ZnHf2Si2As2 (space group P-4m2, #115)
functional: DFT-PBEsol
unit cell volume: 123.3 Å³
number of formula units Z: 1

Ag3SiTe4 (space group Pmn21)
functional: DFT-PBEsol
unit cell volume (16 atoms): 469.0 Å³

Na3AsS4 (space group R3c, #161)
functional: DFT (r2SCAN)
unit cell volume (hexagonal axes): 1055 Å³
number of atoms in the cell: 48

Li2In (space group I4/mmm)
functional: DFT-PBEsol
unit cell volume (6 atoms): 106.9 Å³

InZr4C2Se (space group P-6m2, #187)
functional: SevenNet-0 (machine-learned potential)
volume of the conventional unit cell (Z = 1): 141.2 Å³

VRbBr6 (space group C2/m, #12)
functional: DFT (LDA)
conventional cell volume (16 atoms): 479.2 Å³

BaO (space group F-43m, #216)
functional: DFT (r2SCAN)
volume of the unit cell: 208.0 Å³
number of atoms in the cell: 8

NiCaGe (space group Pnma, #62)
functional: DFT (r2SCAN)
cell volume: 213.7 Å³
number of atoms in the cell: 12

Hg2SSe (space group P6_3mc, #186)
functional: Stillinger-Weber (force field)
volume of the unit cell: 212.5 Å³
number of formula units Z: 2
volume per atom: 26.57 Å³

D022 Al3Ta
functional: EAM (force field)
conventional cell volume: 134.7 Å³
number of atoms in the cell: 8

Np2LiNa3N6 (space group C2/m, #12)
functional: DFT (r2SCAN)
conventional cell volume (24 atoms): 325.0 Å³
volume per atom: 13.54 Å³

Cs3LaCl6 (space group Fm-3m)
functional: r2SCAN0
unit cell volume: 1747 Å³
number of atoms in the cell: 40

Mg2Cd3Te5 (space group R3m, #160)
functional: PET-MAD-S 1.6+D3(BJ) (machine-learned potential)
volume of the unit cell (hexagonal axes): 1018 Å³
number of formula units Z: 3

CuSnCd2O4 (space group Pmm2, #25)
functional: DFT-PBE
unit cell volume (Z = 1): 120.8 Å³

V2H (space group I4_1/amd, #141)
functional: DFT (r2SCAN)
unit cell volume: 227.8 Å³
number of formula units Z: 8
volume per atom: 9.490 Å³

Mn3Dy2Sb3O14 (space group C2/m, #12)
functional: r2SCAN+U
unit-cell volume (44 atoms): 530.6 Å³